Calculated properties

r²SCAN run on YNiSi₂ in Cmcm, no. 63 finished: D_calc = 5.24 g/cm³, E_compound − E_competing phases = -30 meV atom⁻¹, cohesive energy Ec = 5.40 eV per atom, N(EF) = 0.34 per eV per atom
PBEsol run on CuGePS in R3m, no. 160, +1.12% shear strain between [1-100] and [11-20] (remark: without LO-TO splitting) finished: highest-frequency Γ mode without LO–TO splitting = 397 1/cm
r2SCAN+U run on MnP₄O₁₁ in P2₁/c, no. 14 finished: formation energy relative to the convex hull = 0.0 meV atom⁻¹, D_calc = 2.63 g/cm³
r2SCAN+rVV10 with HSE06 band edges run on ZnAlSbTe in R3m, Sb vacancy, in the growth that favours it most (remark: further charges may be stable) finished: defect formation energy at the valence band maximum (q = +3) = 2.48 eV, defect formation energy at the valence band maximum (q = +2) = 2.72 eV, defect formation energy at the valence band maximum (q = +1) = 2.50 eV, defect formation energy at the valence band maximum (q = 0) = 3.16 eV, defect formation energy at the valence band maximum (q = -1) = 3.93 eV, defect formation energy at the valence band maximum (q = -2) = 5.34 eV
r2SCAN+rVV10 run on C13H17NO3S3 in P-1 finished: formation energy relative to the convex hull = 173 meV atom⁻¹, cohesive energy Ec = 4.60 eV per atom, D_calc = 1.57 g/cm³
r2SCAN+rVV10 run on NaSn₂SbCl₈ in P2/m, no. 10 finished: enthalpy of formation = -1.27 eV per atom
r2SCAN+rVV10 run on ScPdSb(110) covered by Mg₂Ge(110) finished: work of separation = 1.91 J/m^2, shortest interfacial contact distance = 2.71 Å, interfacial dipole = -0.41 eV
r2SCAN+rVV10 run on Li2PdSn in F-43m finished: redness minus yellowness (a* − b*) = -52
HSE06 run on C6H11BrO2 in P21/c finished: calculated minimum vertical gap between the valence and conduction bands = 6.54 eV, calculated fundamental gap including spin–orbit effects = 6.40 eV
r²SCAN run on NaLiNb₂Se₄ in P3̄m1, no. 164, at 300 K finished: median heat-carrier speed in the most thermally conductive direction = 2.1 km s⁻¹, median phonon lifetime (heat-carrying modes, κ_max direction) = 12 ps
r2SCAN+rVV10 run on K₃Bi₃ZrS₈ in R3̄m, no. 166 finished: magnitude of CQ(Bi) = 43.8 MHz, highest nuclear quadrupole resonance frequency of bismuth = 7.13 MHz, zz component of the Zr electric-field-gradient tensor in its principal axis system = 2.14 ×10²¹ V/m², (Vxx − Vyy)/Vzz at the Zr site = 0.00, magnitude of CQ(Zr) = 9.13 MHz, highest nuclear quadrupole resonance frequency of zirconium = 2.74 MHz
TASK run on Rb₂ZnO₂ in Ibam, no. 72, on the lattice of K2ZnO2 finished: calculated smallest valence-to-conduction band gap at the same k-point = 4.568 eV
r2SCAN with spin–orbit coupling run on BaCaAs₂ in P6̄m2, no. 187, conduction electrons (remark: The undoped crystal's own electrons and holes change the coefficient by 10 μV/K or more up to 10¹⁸ per cm³ at 300 K, up to 10¹⁹ at 600 K and up to 10¹⁹ at 900 K, and the second set's often at heavier doping and lower temperature too. Those values hang on the gap, and on giving electrons and holes the same relaxation time. r2SCAN usually makes a gap too narrow. HSE06 gives these bands a gap of 0.44 eV) finished: peak τ-scaled power factor σS²/τ at 600 K under the constraint abs(S) ≥ 100 μV K⁻¹ = 13 ×10¹⁰ W/(m K² s), peak τ-scaled power factor σS²/τ at 900 K under the constraint abs(S) ≥ 100 μV K⁻¹ = 29 ×10¹⁰ W/(m K² s)
r²SCAN run on orthorhombic calcium metatantalate finished: enthalpy of formation = -3.29 eV per atom
r²SCAN run on PdCu3Zn6 in P21/m finished: zz component of the Pd electric-field-gradient tensor in its principal axis system = 2.07 ×10²¹ V/m², (Vxx − Vyy)/Vzz at the Pd site = 0.51, magnitude of CQ(Pd) = 33.0 MHz, highest nuclear quadrupole resonance frequency of palladium = 9.47 MHz
r²SCAN run on CsTeF5 in Pnma finished: elastic tensor component C11 = 12.6 GPa, elastic tensor component C12 = 11.1 GPa, elastic tensor component C13 = 10.7 GPa, elastic tensor component C22 = 22.1 GPa, elastic tensor component C23 = 12.3 GPa, elastic tensor component C33 = 28.5 GPa
r²SCAN run on SrScZn₄ in P6/mmm, no. 191 finished: lightness in the CIE L*a*b* color space = 75, CIE 1976 a* coordinate = 4, b* value = 1, chroma (C*ab) = 5
r²SCAN run on MgBeSe₂ in I4̄2d, no. 122, at 300 K finished: a-axis lattice thermal conductivity of a single 100 nm grain = 9.2 W/m-K, phonon thermal conductivity in the b direction inside one 100 nm grain = 9.2 W/m-K, lattice contribution to the thermal conductivity along c within one grain of size 100 nm = 8.1 W/m-K
r²SCAN run on Sr₂HgGe (110) in Fm3̄m, no. 225, 10.9 Å film finished: mean NN distance = 3.275 Å, film thickness (nucleus to nucleus) = 8.383 Å, separation of the closest pair of atoms = 3.244 Å
PBEsol run on NaBa2O6Br in Fm-3m, on the lattice of NaBa2O6I (remark: doubtful) finished: total (electronic + ionic) dielectric constant = 15.9
r²SCAN run on Zr₄PtN₂ in Cmcm, no. 63 finished: unscreened Drude plasma frequency ħω_p = 3.63 eV, lowest bare plasma energy over all polarisations = 2.50 eV, ħω of the lowest plasmon = 15.28 eV, absorptance averaged over the solar spectrum in the opaque limit = 44 %, luminous transmittance T_lum for a 10 nm thin film = 30 %, width of the photon-energy range with hyperbolic dispersion = 0.00 eV
r²SCAN run on C in place of Si at the interface of NiSi2(111) on Si(111), type A, 1.95×10¹⁴ per cm² (remark: another sort of site lies lower; a lone dopant may differ; an idealized interface; this method failed its lab check) finished: energy on the substitutional site in the interior of Si relative to the main interface site = 0.12 eV, energy at the substitutional site in the sixth Si atomic layer relative to the main interface site = 0.11 eV, E(Si site, 3rd atomic layer of Si) − E(main interface site) = 0.12 eV, energy change on moving the impurity from the main interface site to a substitutional site in the second atomic layer of Si = 0.00 eV, relative energy when substituting for Si in the first Si atomic layer (main interface site = 0) = 0.08 eV, dopant energy on the Ni sublattice deep inside NiSi₂, relative to the primary interface site = 1.64 eV
r²SCAN run on La₂Rh₄InGa₃ in P4̄m2, no. 115 finished: reflectance (λ = 450 nm) = 53 %, reflectance (λ = 550 nm) = 56 %, reflectance (λ = 633 nm) = 54 %, reflectance (λ = 650 nm) = 53 %
r2SCAN+rVV10 run on C12H9Ag3As2N2O12 in P-1 finished: n(H 1s) per atom summed over filled states = 0.5, normalized first moment of the occupied H 1s projected density of states about the VBM = -7.19 eV